[HSE06] CuAg₂Mo (I4/mmm): volume of the unit cell (Z = 2) = 124.2 Å³
[HSE06] AuCuPd₇ (Cm): cell volume V = 268.8 Å³, number of atoms in the cell = 18
[r²SCAN+SOC] Au₂Nb₂Sr (I4/mmm): cell volume = 220.0 Å³, number of formula units Z = 2
[LAK] Bi₂ZrCu₂ (P-3m1): cell volume V (Z = 1) = 131.4 Å³
[rSCAN] ZnRh₂Nb (I4/mmm): cell volume (Z = 2) = 116.9 Å³, volume per atom = 14.62 Å³
[r2SCAN] Hg8S3Se4Te (P4/mmm): conventional cell volume = 377.0 Å³, number of formula units Z = 1, volume per atom = 23.56 Å³
[rSCAN] Cu₂GeSSe₂ (Cmc2₁): unit cell volume = 490.5 Å³, number of atoms in the cell = 24
[PBEsol] Sn₁₄SiC (I-42m): volume of the conventional unit cell = 981.7 Å³, number of atoms in the cell = 32
[r²SCAN+rVV10] BiSrS₂F (P4/nmm): cell volume (Z = 2) = 225.8 Å³
[rev-vdW-DF2] sulfur monochloride (Aea2): unit cell volume = 419.4 Å³, number of formula units Z = 8, volume per atom = 26.21 Å³
[HSE06] CuPtBa₂ (Amm2): unit cell volume (Z = 2) = 253.1 Å³
[vdW-DF2] LiGdF4 (I41/a): unit cell volume = 315.1 Å³, number of atoms in the cell = 24, volume per atom = 13.13 Å³